r²SCAN run on Ti4Mo2Ge3C3 (C2/c) finished: n(Ge 4p) per atom summed over filled states = 2.8, occupied Ge 4p band centre relative to EF = -3.48 eV, n(C 2p) per atom summed over filled states = 3.3, occupied C 2p band centre relative to EF = -4.42 eV
r²SCAN run on Nb₆CoAs₂ (P6̄2m, no. 189) finished: n(As 4p) per atom summed over filled states = 3.5, occupied As 4p band centre relative to EF = -4.89 eV
r²SCAN+rVV10 run on Ba₆BiSe₂At₃ (C2/m, no. 12) finished: n(Se 4p) per atom summed over filled states = 5.4, occupied Se 4p band centre relative to EF = -3.90 eV, n(At 6p) per atom summed over filled states = 5.7, occupied At 6p band centre relative to EF = -5.18 eV
r²SCAN run on Mo₂Rh₅Ir (Amm2, no. 38) finished: n(Mo 4d) per atom summed over filled states = 5.1, occupied Mo 4d band centre relative to EF = -3.42 eV, n(Rh 4d) per atom summed over filled states = 8.2, occupied Rh 4d band centre relative to EF = -3.44 eV, n(Ir 5d) per atom summed over filled states = 7.8, occupied Ir 5d band centre relative to EF = -3.86 eV
r²SCAN+rVV10 run on C₁₂H₁₂CuN₄O₄ (C2/c, no. 15) finished: n(Cu 3d) per atom summed over filled states = 9.3, mean energy of the filled copper 3d states measured from the valence band edge = -2.22 eV, n(C 2p) per atom summed over filled states = 2.6, mean energy of the filled carbon 2p states measured from the valence band edge = -5.76 eV, n(O 2p) per atom summed over filled states = 4.7, mean energy of the filled oxygen 2p states measured from the valence band edge = -4.27 eV
r²SCAN run on Dy₃Fe₂Si₃ (Cmcm, no. 63) finished: n(Dy 5d) per atom summed over filled states = 2.2, occupied Dy 5d band centre relative to EF = -2.30 eV, n(Fe 3d) per atom summed over filled states = 6.8, occupied Fe 3d band centre relative to EF = -2.39 eV, n(Si 3p) per atom summed over filled states = 3.1, occupied Si 3p band centre relative to EF = -2.70 eV
r²SCAN run on TiFeAs (Pnma) finished: n(As 4p) per atom summed over filled states = 3.9, occupied As 4p band centre relative to EF = -5.02 eV
r²SCAN run on NiAu14Sn (Amm2) finished: n(Ni 3d) per atom summed over filled states = 9.0, occupied Ni 3d band centre relative to EF = -1.04 eV, n(Au 5d) per atom summed over filled states = 9.8, occupied Au 5d band centre relative to EF = -4.41 eV, n(Sn 5s) per atom summed over filled states = 1.6, occupied Sn 5s band centre relative to EF = -7.84 eV
r²SCAN run on Pd₆Au₃Te (P2₁/m, no. 11) finished: n(Pd 4d) per atom summed over filled states = 9.4, occupied Pd 4d band centre relative to EF = -2.44 eV, n(Au 5d) per atom summed over filled states = 9.7, occupied Au 5d band centre relative to EF = -3.96 eV, n(Te 5s) per atom summed over filled states = 1.7, occupied Te 5s band centre relative to EF = -12.49 eV
r²SCAN run on Sc₆Co₂Bi (Immm, no. 71) finished: n(Sc 3d) per atom summed over filled states = 1.9, occupied Sc 3d band centre relative to EF = -1.57 eV, n(Co 3d) per atom summed over filled states = 8.0, occupied Co 3d band centre relative to EF = -1.88 eV, n(Bi 6s) per atom summed over filled states = 1.7, occupied Bi 6s band centre relative to EF = -11.92 eV
r²SCAN+rVV10 run on Rb3TlAs2 (Ibam) finished: n(Rb 4p) per atom summed over filled states = 6.0, mean energy of the filled rubidium 4p states measured from the valence band edge = -11.98 eV, n(Tl 6s) per atom summed over filled states = 1.3, mean energy of the filled thallium 6s states measured from the valence band edge = -5.93 eV, n(Tl 6p) per atom summed over filled states = 1.8, n(As 4s) per atom summed over filled states = 1.7
r²SCAN run on Hf₃Ni₂CuZn₃ (P6̄2m, no. 189) finished: n(Hf 5d) per atom summed over filled states = 3.4, occupied Hf 5d band centre relative to EF = -2.38 eV, n(Ni 3d) per atom summed over filled states = 8.8, occupied Ni 3d band centre relative to EF = -2.41 eV, n(Cu 3d) per atom summed over filled states = 9.7, occupied Cu 3d band centre relative to EF = -3.46 eV
r²SCAN+rVV10 run on Tl3OI (P63/mmc) finished: n(Tl 6s) per atom summed over filled states = 1.7, mean energy of the filled thallium 6s states measured from the valence band edge = -4.24 eV, n(Tl 6p) per atom summed over filled states = 0.9, mean energy of the filled thallium 6p states measured from the valence band edge = -3.09 eV, n(O 2p) per atom summed over filled states = 4.9, mean energy of the filled oxygen 2p states measured from the valence band edge = -2.13 eV
r²SCAN run on Ca3NiAl3Ge2 (P-62m) finished: n(Ge 4p) per atom summed over filled states = 3.6, occupied Ge 4p band centre relative to EF = -1.95 eV
r²SCAN+rVV10 run on VSe3 (P21/m) finished: n(V 3d) per atom summed over filled states = 3.8, occupied V 3d band centre relative to EF = -2.26 eV, n(Se 4p) per atom summed over filled states = 4.3, occupied Se 4p band centre relative to EF = -3.51 eV
r²SCAN run on La₂RuRh₃Si₄ (P4̄m2, no. 115) finished: n(Rh 4d) per atom summed over filled states = 8.3, occupied Rh 4d band centre relative to EF = -3.37 eV, n(Si 3p) per atom summed over filled states = 2.7, occupied Si 3p band centre relative to EF = -3.65 eV
r²SCAN run on Y₂RuIr₃P₄ (P4̄m2, no. 115) finished: n(P 3p) per atom summed over filled states = 3.5, occupied P 3p band centre relative to EF = -5.48 eV
r²SCAN+rVV10 run on C₁₂H₁₆N₂O₄ (P2₁/c, no. 14) finished: n(N 2p) per atom summed over filled states = 3.8, mean energy of the filled nitrogen 2p states measured from the valence band edge = -4.92 eV
r²SCAN run on Ti₈InBi₂ (C2/m, no. 12) finished: n(Bi 6s) per atom summed over filled states = 1.6, occupied Bi 6s band centre relative to EF = -11.99 eV, n(Bi 6p) per atom summed over filled states = 3.7, occupied Bi 6p band centre relative to EF = -3.80 eV
r²SCAN run on YZr₅N₆ (C2/m, no. 12) finished: n(Y 4d) per atom summed over filled states = 1.7, occupied Y 4d band centre relative to EF = -4.34 eV, n(Zr 4d) per atom summed over filled states = 2.4, occupied Zr 4d band centre relative to EF = -4.19 eV, n(N 2p) per atom summed over filled states = 4.1, occupied N 2p band centre relative to EF = -5.04 eV
r²SCAN run on BaCu₂P₄ (Fddd, no. 70) finished: n(Ba 5p) per atom summed over filled states = 6.0, occupied Ba 5p band centre relative to EF = -13.69 eV, n(Cu 3d) per atom summed over filled states = 9.7, occupied Cu 3d band centre relative to EF = -3.56 eV, n(P 3p) per atom summed over filled states = 3.9, occupied P 3p band centre relative to EF = -4.42 eV
r²SCAN+rVV10 run on RbLiTlBi (R3m, no. 160) finished: n(Rb 4p) per atom summed over filled states = 6.0, mean energy of the filled rubidium 4p states measured from the valence band edge = -12.62 eV, n(Tl 6s) per atom summed over filled states = 1.7, mean energy of the filled thallium 6s states measured from the valence band edge = -6.10 eV, n(Tl 6p) per atom summed over filled states = 1.7, n(Bi 6s) per atom summed over filled states = 1.7
r²SCAN run on CaZrZn2 (P4/mmm) finished: n(Zr 4d) per atom summed over filled states = 3.7, occupied Zr 4d band centre relative to EF = -1.79 eV, n(Zn 3d) per atom summed over filled states = 9.9, occupied Zn 3d band centre relative to EF = -7.33 eV
r²SCAN run on La2Pt4AgSn3 (P-4m2) finished: n(Ag 4d) per atom summed over filled states = 9.8, occupied Ag 4d band centre relative to EF = -4.77 eV, n(Sn 5s) per atom summed over filled states = 1.4, occupied Sn 5s band centre relative to EF = -7.96 eV, n(Sn 5p) per atom summed over filled states = 2.8, occupied Sn 5p band centre relative to EF = -3.32 eV